First-principles data

CoAuGe2 (R-3m) by DFT-r2SCAN => Ge quadrupolar coupling magnitude 80.1 MHz, highest Ge NQR frequency 13.4 MHz
Al3BP3Sb (P3m1), under an applied pressure of 6 GPa by DFT-PBEsol => a-axis lattice constant 3.678 Å, cell length c 12.72 Å, ρ 3.413 g/cc, average nearest-neighbour interatomic distance 2.258 Å, minimum distance from P to its nearest neighbors 2.181 Å, first-shell P bond distance (max.) 2.334 Å
Co15V(TeO3)8F16 (P1) by r2SCAN+U => average volume per atom 12.6 Å³/atom
antiperovskite Ba3SnO (Pm-3m), +3% uniaxial strain along [001], other dimensions held by DFT-PBEsol => lowest zone-center optical phonon frequency (negative if imaginary) 39.65 cm-1
Ni2SiTe4 (Pm) by r2SCAN+rVV10 => calculated bandgap 0.00 eV
ordered MgBr0.5Cl1.5 (R-3m), vacancy on the Br sublattice (V_{Br}) by DFT-HSE06 (remark: further charges may be stable) => donor level (+/0) above Ev 4.50 eV, donor level (+/0) below Ec 2.02 eV, acceptor level (0/-) above Ev 4.90 eV, acceptor level (0/-) below Ec 1.62 eV
Zn2SiO4-III (Pnma), electrons by r2SCAN + spin-orbit coupling => thermopower at 900 K for a doping level of 1e+18 cm⁻³ -512 μV K⁻¹, thermopower at 900 K for a doping level of 1e+19 cm⁻³ -316 μV K⁻¹, thermopower at 900 K for a doping level of 1e+20 cm⁻³ -140 μV K⁻¹
AlSiCN (P3m1) by DFT-r2SCAN => electron effective mass 0.46 m_e
Ca2PtSi2 (Immm), double counting: fixed, bands: r2scan, kelvin: 600 by r2SCAN+DMFT at 600 K with a fixed double counting, paramagnetic => DMFT gap in the paramagnetic phase 0.0 eV, DMFT mass enhancement 1/Z 1.01, electronic specific heat coefficient γ per formula unit from dynamical mean-field theory 5.5 mJ/(mol K²), long-time local moment from DMFT 0.02 μ_B, instantaneous local moment from dynamical mean-field theory 0.821 μ_B
GaMoO3 (C2/c) by DFT-HSE06 => calculated bandgap 2.42 eV
Ca2MnO3 (Immm) by r2SCAN+U => elastic modulus c44 77.0 GPa, elastic modulus c55 57.2 GPa, elastic modulus c66 79.0 GPa
BaLu3 (P4/mmm) by DFT (LDA) => DOS within ~0.2 eV of EF 1.659 states/eV per atom, ⟨vF⟩ 2.375 10⁵ m/s